We ran r2SCAN+rVV10 on NbTe3 (P21/m) and found that its Fermi-level DOS projected onto Nb 4d orbitals (per eV per Nb atom) is 0.45, its Fermi-level DOS projected onto Te 5s orbitals (per eV per Te atom) is 0.006 and its Fermi-level DOS projected onto Te 5p orbitals (per eV per Te atom) is 0.12. We ran DFT (PBEsol) on Cd4HgSeTe4 (I-4) (uniaxial strain ∥ [110]: +1.2%) and found that its elastic strain energy is 0.483 meV per atom and its uniaxial stress (+ tensile, − compressive) is 0.395 GPa. When CrO6PdTa (P42nm) is calculated with r2SCAN+U, the nearest-neighbour Cr–O distance is 1.96 Å, the nearest-neighbour Ta–O distance is 1.96 Å and the nearest-neighbour Pd–O distance is 1.99 Å. We ran r2SCAN with spin–orbit coupling on electrons in rucklidgeite (PbBi2Te4) (R-3m) (remark: The undoped crystal's own electrons and holes change the coefficient by 10 μV/K or more up to 10¹⁸ per cm³ at 300 K, up to 10¹⁹ at 600 K and up to 10²⁰ at 900 K, and the second set's often at heavier doping and lower temperature too. Those values, of which some even have their sign reversed, hang on the gap, and on giving electrons and holes the same relaxation time. r2SCAN usually makes a gap too narrow. HSE06 gives these bands a gap of 0.11 eV) and found that its thermoelectric power at 600 K and a carrier density of 1e+18 cm⁻³ is 43 uV/K, its thermoelectric power at 600 K and a carrier density of 1e+19 cm⁻³ is -29 uV/K and its thermoelectric power at 600 K and a carrier density of 1e+20 cm⁻³ is -90 uV/K. When As4Ba4Zr (P42/nmc) is calculated with r2SCAN+rVV10, the vibrational contribution to the free energy at 50 K is 19 meV per atom, the vibrational contribution to the free energy at 100 K is 12 meV per atom, the vibrational contribution to the free energy at 200 K is -18 meV per atom, the vibrational contribution to the free energy at 298 K is -59 meV per atom, the vibrational contribution to the free energy at 600 K is -229 meV per atom and the vibrational contribution to the free energy at 1000 K is -514 meV per atom. We ran r2SCAN+rVV10 on trigonal Pr2O2S (0001) covered by orthorhombic CrB (010), fit 3 (remark: this method failed a lab check: work of separation) and found that its work of separation (WoS) is 1.98 J/m². We ran DFT (r2SCAN) on FeMn5Nb6 (Immm) and found that its Fermi-level DOS projected onto Nb 4d orbitals (per eV per Nb atom) is 0.32, its Fermi-level DOS projected onto Mn 3d orbitals (per eV per Mn atom) is 0.36 and its Fermi-level DOS projected onto Fe 3d orbitals (per eV per Fe atom) is 0.69. We ran r2SCAN+rVV10 on tetragonal Cr5B3 (112) covered by tetragonal TiAl (110), fit 2 and found that its work of separation (WoS) is 4.22 J/m², its closest atomic contact across the interface is 2.10 Å and its junction contact potential is -0.814 eV.